Q: What does r2SCAN give for rhombohedral Ba-Cu-Ga compound BaCu2Ga (No. 166)?
A: The isochoric heat capacity (50 K) is 46.0 J/(mol K), the isochoric heat capacity (100 K) is 76.4 J/(mol K), the isochoric heat capacity (200 K) is 92.4 J/(mol K), the isochoric heat capacity (298 K) is 96.4 J/(mol K), the isochoric heat capacity (600 K) is 98.8 J/(mol K) and the isochoric heat capacity (1000 K) is 99.6 J/(mol K).

Q: What does r2SCAN give for monoclinic Co-Rh compound Co2Rh3 (No. 12)?
A: The energy above hull is 57 meV/atom, the cohesive energy is 5.12 eV/atom, the states at Fermi level is 1.12 per eV per atom, the unenhanced Sommerfeld coefficient is 13.15 mJ/(mol K²) and the density is 11.02 g/cm³.

Task: estimate the PBEsol+DMFT result for orthorhombic calcium iridium cobalt silicide CaIrCoSi2 (No. 22) (atomic ordering with I-4m2 symmetry).
Answer: electronic heat capacity coefficient γ 4.275 mJ/(mol K²)

Experiment gives ZrSi (phase not stated) a linear thermal expansion coefficient of 8.3 10⁻⁶/K.
Q: What does PBEsol give for cubic zirconium silicide ZrSi (No. 225)?
A: The mean linear thermal expansion coefficient at 300 K is 6.875 10⁻⁶/K, the mean Grüneisen parameter at 300 K is 1.298, the heat capacity at constant pressure at 300 K is 44.62 J/(mol K) and the entropy at 298.15 K is 50.14 J/(mol K).

Task: estimate the r2SCAN result for rhombohedral strontium calcium tungsten oxide SrCa2WO6 (No. 146).
Answer: vibrational entropy (50 K) 16 J/(mol K), vibrational entropy (100 K) 56 J/(mol K), vibrational entropy (200 K) 141 J/(mol K), vibrational entropy (298 K) 213 J/(mol K), vibrational entropy (600 K) 366 J/(mol K) and vibrational entropy (1000 K) 488 J/(mol K)

Q: What does r2SCAN give for tetragonal scandium cobalt silver carbide Sc2CoAgC (No. 123)?
A: The energy above hull is 16 meV/atom, the cohesive energy is 5.06 eV/atom, the states at Fermi level is 0.35 per eV per atom, the unenhanced Sommerfeld coefficient is 4.15 mJ/(mol K²) and the density is 5.80 g/cm³.

Q: What does r2SCAN give for tetragonal Fe5Ti2SiB2 (No. 127)?
A: The energy above hull is 154 meV/atom, the cohesive energy is 5.37 eV/atom, the states at Fermi level is 0.32 per eV per atom, the unenhanced Sommerfeld coefficient is 7.6 mJ/(mol K²) and the density is 6.92 g/cm³.

Q: What does r2SCAN give for BaPd2Ag (R-3m)?
A: The energy above hull is 87 meV/atom, the cohesive energy is 3.69 eV/atom, the states at Fermi level is 0.32 per eV per atom, the unenhanced Sommerfeld coefficient is 3.04 mJ/(mol K²) and the density is 7.63 g/cm³.

Task: estimate the PBEsol+DMFT result for cubic Ni-Cd compound Ni7Cd (No. 225) (fixed Ni7Zn cell).
Answer: electronic heat capacity coefficient γ 101.84 mJ/(mol K²)

Task: estimate the r²SCAN, harmonic, at constant volume result for tetragonal MgThSbN (No. 129).
Answer: harmonic heat capacity at 298 K by r2SCAN 88.4 J/(mol K)

Q: What does r2SCAN give for hexagonal Ce-Au-Pb compound CeAuPb (No. 194)?
A: The energy above hull is 109 meV/atom, the cohesive energy is 4.10 eV/atom, the states at Fermi level is 0.33 per eV per atom, the unenhanced Sommerfeld coefficient is 2.31 mJ/(mol K²), the density is 11.28 g/cm³ and the formation energy with spin-orbit coupling is -0.695 eV/atom.

Task: estimate the r2SCAN result for tetragonal Dy-Pd-Cd compound Dy2Pd2Cd (No. 127).
Answer: isochoric heat capacity (50 K) 72.5 J/(mol K), isochoric heat capacity (100 K) 107.0 J/(mol K), isochoric heat capacity (200 K) 120.0 J/(mol K), isochoric heat capacity (298 K) 122.5 J/(mol K), isochoric heat capacity (600 K) 124.0 J/(mol K) and isochoric heat capacity (1000 K) 124.5 J/(mol K)

Q: What does r2SCAN give for tetragonal Sc-Pd-Ga compound Sc3Pd2Ga (No. 123)?
A: The energy above hull is 4 meV/atom, the cohesive energy is 4.68 eV/atom, the states at Fermi level is 0.63 per eV per atom, the unenhanced Sommerfeld coefficient is 8.94 mJ/(mol K²) and the density is 6.36 g/cm³.

Q: What does r2SCAN give for CaLa3Al8 (R3m)?
A: The energy above hull is 4 meV/atom, the cohesive energy is 4.04 eV/atom, the states at Fermi level is 0.68 per eV per atom, the unenhanced Sommerfeld coefficient is 19.3 mJ/(mol K²) and the density is 4.21 g/cm³.

Q: What does r²SCAN, harmonic give for Ca3Cu12MgO16 (Fm-3) (element: Mg)?
A: The ratio of the lowest phonon gap's upper edge to its lower (1 if there is no gap) by r2SCAN is 1.06, the zero-point energy by r2SCAN is 59.5 meV per atom, the vibrational entropy at 298 K by r2SCAN is 637 J/(mol K), the mean frequency of Mg's vibrations by r2SCAN is 211 cm⁻¹, the mean force constant of Mg by r2SCAN is 69 N/m and the root-mean-square displacement of Mg along one axis at 0 K by r2SCAN is 0.0595 Å.

Task: estimate the PBEsol+DMFT result for trigonal Ni-Co-Cu-In compound Ni2CoCuIn2 (No. 156) (+3% biaxial (0001) strain at constant perpendicular cell length).
Answer: electronic heat capacity coefficient γ 22.476 mJ/(mol K²)

Task: estimate the r2SCAN result for amorphous Zr54Ca46 (remark: a learned potential made the glass; the alloy has partly unmixed).
Answer: states at Fermi level 1.1 per eV per atom and bare Sommerfeld coefficient 3.2 ×10⁻⁴ k_B/K per atom

Q: What does PBEsol+DMFT give for tetragonal Mn4CP (No. 97)?
A: The electronic heat capacity coefficient γ is 115.38 mJ/(mol K²).

Task: estimate the r2SCAN result for amorphous Fe45Co35B15Zr5 (remark: a learned potential made the glass).
Answer: vibrational entropy at 300 K 3.21 k_B per atom and zero-point energy 44.9 meV/atom

Task: estimate the PET-MAD, harmonic, on a structure that the potential relaxed and DFT didn't result for monoclinic magnesium scandium telluride Mg2Sc2Te5 (No. 8).
Answer: ratio of the lowest phonon gap's upper edge to its lower (1 if there is no gap) by a learned potential 1, zero-point energy by a learned potential 25.2 meV per atom and vibrational entropy at 298 K by a learned potential 358.2 J/(mol K)

Task: estimate the r2SCAN result for Co2Ni2Pt3 (C2/m).
Answer: energy above hull 90 meV/atom, cohesive energy 5.16 eV/atom, states at Fermi level 0.84 per eV per atom, unenhanced Sommerfeld coefficient 13.93 mJ/(mol K²), density 15.17 g/cm³ and formation energy with spin-orbit coupling -0.036 eV/atom

Q: What does r2SCAN give for tetragonal La-Sc-Pd compound LaSc2Pd2 (No. 139)?
A: The energy above hull is 82 meV/atom, the cohesive energy is 4.69 eV/atom, the states at Fermi level is 1.29 per eV per atom, the unenhanced Sommerfeld coefficient is 15.15 mJ/(mol K²) and the density is 6.32 g/cm³.

Q: What does r2SCAN give for tetragonal MgCu2GeSe4 (No. 121)?
A: The isochoric heat capacity (50 K) is 67.2 J/(mol K), the isochoric heat capacity (100 K) is 129.6 J/(mol K), the isochoric heat capacity (200 K) is 176.0 J/(mol K), the isochoric heat capacity (298 K) is 188.0 J/(mol K), the isochoric heat capacity (600 K) is 196.8 J/(mol K) and the isochoric heat capacity (1000 K) is 198.4 J/(mol K).

Task: estimate the PET-MAD, harmonic, on a structure that the potential relaxed and DFT didn't result for orthorhombic yttrium zinc gallium oxide YZnGaO4 (No. 62).
Answer: ratio of the lowest phonon gap's upper edge to its lower (1 if there is no gap) by a learned potential 1.05, zero-point energy by a learned potential 60.7 meV per atom and vibrational entropy at 298 K by a learned potential 148.4 J/(mol K)